First-principles data

## BN (space group F-43m)
r2SCAN meta-GGA results
strongest infrared line: 1044 cm-1
strongest infrared line's intensity: 1884 km/mol
total infrared intensity: 1884 km/mol
highest polar longitudinal frequency: 1302 cm-1
measured: zone-centre LO phonon = 1305 cm⁻¹ (cubic, polycrystal, Raman scattering)

## monoclinic LiV3O8 (space group P21/m, monoclinic)
r2SCAN meta-GGA results
strongest infrared line: 465 cm-1
strongest infrared line's intensity: 3227 km/mol
total infrared intensity: 16998 km/mol
highest polar longitudinal frequency: 1065 cm-1

## monoclinic SrFe2O4 (space group P21/c, monoclinic)
r²SCAN+U and HSE06 results
strongest infrared line: 584 cm-1
strongest infrared line's intensity: 596 km/mol
total infrared intensity: 4502 km/mol
highest polar longitudinal frequency: 787 cm-1

## monoclinic Sn3Se2S2 (space group C2/m, monoclinic)
r²SCAN+rVV10 and r²SCAN results
strongest infrared line: 133 cm-1
strongest infrared line's intensity: 598 km/mol
total infrared intensity: 2497 km/mol
highest polar longitudinal frequency: 281 cm-1

## monoclinic ScGa7N8 (space group Cm, monoclinic)
r2SCAN meta-GGA results
strongest infrared line: 509 cm-1
strongest infrared line's intensity: 4816 km/mol
total infrared intensity: 15378 km/mol
highest polar longitudinal frequency: 740 cm-1

## triclinic MnC6H2O4N2·2H2O (space group P-1, triclinic)
r²SCAN+rVV10 and HSE06 results
strongest infrared line: 3380 cm-1
strongest infrared line's intensity: 4762 km/mol
total infrared intensity: 16019 km/mol
highest polar longitudinal frequency: 3443 cm-1

## rhombohedral SrMnF6 (space group R-3, rhombohedral)
r²SCAN+U and HSE06 results
strongest infrared line: 595 cm-1
strongest infrared line's intensity: 1205 km/mol
total infrared intensity: 2334 km/mol
highest polar longitudinal frequency: 710 cm-1

## monoclinic SrCuSbOSe2 (space group P21/m, monoclinic)
r2SCAN meta-GGA results
strongest infrared line: 592 cm-1
strongest infrared line's intensity: 800 km/mol
total infrared intensity: 3144 km/mol
highest polar longitudinal frequency: 639 cm-1